Computed values

Within r2SCAN, Co9Ge (space group Cmmm, no. 65) is found to have a density of 9.01 g/cm³, a cohesive energy of 4.62 eV/atom and a states at Fermi level of 0.65 per eV per atom.

SrCuF4 (space group Pnma) was studied in r2SCAN, where its density equals 4.77 g/cm³ and its cohesive energy equals 4.56 eV/atom.